DFT results

Yb3B5O12 (space group Pmna) | r2SCAN shifted to the HSE06 gap | refractive index n$_a$ at 589 nm 1.82 | refractive index along the b axis at 589 nm 1.80 | n$_c$(589 nm) 1.76
Hf$_2$N$_2$S (space group Immm, no. 71) | r2SCAN shifted to the HSE06 gap | refractive index n$_a$ at 589 nm 2.93 | refractive index along the b axis at 589 nm 2.65 | n$_c$(589 nm) 2.53
GeV$_2$Br$_6$ (space group C2/m, no. 12) | r2SCAN+U+rVV10 shifted to the HSE06 gap | refractive index at 589 nm for light polarized at 36° to a 2.17 | refractive index along the b axis at 589 nm 2.26 | n (λ = 589 nm, E at 50° to c) 2.27
RbFeF$_4$ (rubidium iron tetrafluoride) (space group Pmmn, no. 59) | r2SCAN+U shifted to the HSE06 gap | refractive index n$_a$ at 589 nm 1.53 | refractive index along the b axis at 589 nm 1.53 | n$_c$(589 nm) 1.57
AlCuTeSe (space group Cc, no. 9) | r2SCAN shifted to the HSE06 gap | refractive index along the b axis at 589 nm 2.97 | refractive index n$_a$ at 589 nm 2.97 | index of refraction at 589 nm for light polarized perpendicular to the ab-plane 2.99
Sr2PtO4 (space group I41/acd) | r2SCAN shifted to the HSE06 gap | refractive index perpendicular to the c axis at 589 nm 2.70 | n$_c$(589 nm) 2.33
SrCuV2O7 (space group Pnma) | r2SCAN shifted to the HSE06 gap | refractive index n$_a$ at 589 nm 2.07 | refractive index along the b axis at 589 nm 2.06 | n$_c$(589 nm) 1.95
V$_2$CaK$_2$O$_7$ (space group P$\bar{1}$, no. 2) | r2SCAN shifted to the HSE06 gap | n(589 nm) at 49° from the b axis 1.79 | n(589 nm) at 42° from the b axis 1.87 | n (λ = 589 nm, E at 26° to c) 1.91
GaHPo (space group Cm, no. 8) | r2SCAN+rVV10 shifted to the HSE06 gap | n$_c$(589 nm) 2.95 | refractive index n$_a$ at 589 nm 3.46 | refractive index along the b axis at 589 nm 3.47
Cs$_4$HSeCl (space group I4mm, no. 107) | r2SCAN+rVV10 shifted to the HSE06 gap | refractive index perpendicular to the c axis at 589 nm 1.89 | n$_c$(589 nm) 1.88
CrMg$_5$S$_6$ (space group C2/m, no. 12) | r2SCAN shifted to the HSE06 gap | refractive index at 589 nm for light polarized at 16° to a 2.30 | n (λ = 589 nm, E at 35° to c) 2.34 | refractive index along the b axis at 589 nm 2.35
Bi2ZnCrO6 (space group P1) | r2SCAN+U shifted to the HSE06 gap | n(589 nm) at 23° from the b axis 2.53 | n (λ = 589 nm, E at 57° to c) 2.57 | refractive index at 589 nm for light polarized at 31° to a 2.80
CeNaKCl$_6$ (space group P$\bar{3}$1c, no. 163) | r2SCAN+rVV10 shifted to the HSE06 gap | refractive index perpendicular to the c axis at 589 nm 1.78 | n$_c$(589 nm) 1.76
Gd2CBr2 (space group P-3m1) | r2SCAN+rVV10 shifted to the HSE06 gap | refractive index perpendicular to the c axis at 589 nm 2.51 | n$_c$(589 nm) 2.73
Li2MnRhO6 (space group C2) | r2SCAN shifted to the HSE06 gap | refractive index along the b axis at 589 nm 2.49 | refractive index n at 589 nm for polarisation normal to (100) 3.56 | n$_c$(589 nm) 3.43
Nb$_6$ErCsBr$_{18}$ (space group P$\bar{3}$1c, no. 163) | r2SCAN+rVV10 shifted to the HSE06 gap | refractive index perpendicular to the c axis at 589 nm 2.22 | n$_c$(589 nm) 2.25
Nd$_3$NS$_3$ (space group Pnma, no. 62) | r2SCAN shifted to the HSE06 gap | refractive index n$_a$ at 589 nm 2.74 | refractive index along the b axis at 589 nm 2.74 | n$_c$(589 nm) 2.73
MnZnNd$_2$O$_6$ (space group C2/m, no. 12) | r2SCAN+U shifted to the HSE06 gap | refractive index at 589 nm for light polarized at 38° to a 2.35 | n(589 nm) at 12° from the b axis 2.36 | n$_c$(589 nm) 2.41
RbKThBr6 (space group P-31c) | r2SCAN+rVV10 shifted to the HSE06 gap | refractive index perpendicular to the c axis at 589 nm 1.70 | n$_c$(589 nm) 1.69
NpOBr (space group P4/nmm, no. 129) | r2SCAN+rVV10 shifted to the HSE06 gap | refractive index perpendicular to the c axis at 589 nm 2.37 | n$_c$(589 nm) 2.23
CuSe2Br6 (space group P-1) | r2SCAN+rVV10 shifted to the HSE06 gap | refractive index at 589 nm for light polarized at 22° to a 2.07 | n(589 nm) at 32° from the b axis 2.70 | n (λ = 589 nm, E at 42° to c) 3.88
SrSnO$_3$ (strontium tin oxide) (space group C2/c, no. 15) | r2SCAN shifted to the HSE06 gap | refractive index n$_a$ at 589 nm 1.85 | refractive index along the b axis at 589 nm 1.87 | index of refraction at 589 nm for light polarized perpendicular to the ab-plane 1.88
WMg$_2$CaN$_4$ (space group Pmn2$_1$, no. 31) | r2SCAN shifted to the HSE06 gap | refractive index n$_a$ at 589 nm 2.28 | refractive index along the b axis at 589 nm 2.28 | n$_c$(589 nm) 2.29
C$_{16}$H$_{10}$ClCuN$_5$O (space group P$\bar{1}$, no. 2) | r2SCAN+rVV10 shifted to the HSE06 gap | refractive index at 589 nm for light polarized at 32° to a 1.66 | n (λ = 589 nm, E at 34° to c) 2.25 | n(589 nm) at 41° from the b axis 2.59
Na4Dy3TmSe8 (space group R-3m) | r2SCAN+rVV10 shifted to the HSE06 gap | refractive index perpendicular to the c axis at 589 nm 2.58 | n$_c$(589 nm) 2.40
TcSc$_2$Na$_3$O$_6$ (space group C2/m, no. 12) | r2SCAN shifted to the HSE06 gap | index of refraction at 589 nm almost perpendicular to the ab-plane 1.90 | refractive index at 589 nm for light polarized at 3° to a 2.09 | refractive index along the b axis at 589 nm 2.17
MoSe$_4$Cl (space group P$\bar{1}$, no. 2) | r2SCAN+rVV10 shifted to the HSE06 gap | n (λ = 589 nm, E at 61° to c) 3.03 | refractive index at 589 nm for light polarized at 10° to a 3.62 | n(589 nm) at 35° from the b axis 3.78
C$_{12}$H$_{12}$Cl$_4$N$_2$O$_2$Pu (space group P$\bar{1}$, no. 2) | r2SCAN+rVV10 shifted to the HSE06 gap | n (λ = 589 nm, E at 37° to c) 1.70 | n(589 nm) at 31° from the b axis 1.93 | refractive index at 589 nm for light polarized at 32° to a 2.26
Li4Pa3Se8 (space group R-3m) | r2SCAN+rVV10 shifted to the HSE06 gap | refractive index perpendicular to the c axis at 589 nm 2.67 | n$_c$(589 nm) 2.33
C$_{16}$H$_{16}$N$_4$O$_6$S$_2$ (space group P$\bar{1}$, no. 2) | r2SCAN+rVV10 shifted to the HSE06 gap | n(589 nm) at 48° from the b axis 1.68 | n(589 nm) at 42° from the b axis 1.90 | refractive index at 589 nm for light polarized at 30° to a 1.93
HgMgBaF$_6$ (space group Imma, no. 74) | r2SCAN shifted to the HSE06 gap | refractive index n$_a$ at 589 nm 1.59 | refractive index along the b axis at 589 nm 1.60 | n$_c$(589 nm) 1.58
Ta$_2$AcRb$_3$O$_8$ (space group P$\bar{3}$m1, no. 164) | r2SCAN shifted to the HSE06 gap | refractive index perpendicular to the c axis at 589 nm 1.73 | n$_c$(589 nm) 1.79